AMSET without the carriers' screening of phonons (r²SCAN's bands fitted to HSE06's, with spin-orbit coupling) predicts that rock-salt PbTe has an AMSET hole drift mobility at T = 300 K of 854 cm² V⁻¹ s⁻¹, an AMSET power factor S²σ at optimal hole doping at 300 K of 45.3 μW/(cm K²), a p-type Seebeck coefficient S (10¹⁹ cm⁻³, 300 K, AMSET) of 124 uV/K, a ZT_max (p-type, T = 300 K, κph assumed) of 0.36, an AMSET hole mobility along the second-best axis at 300 K of 854 cm² V⁻¹ s⁻¹ and a Fröhlich scattering rate for holes in the pristine material at 300 K of 32.0 per ps. Experimentally, it has a hole mobility of 750 cm²/(V s) (halite, 298 K).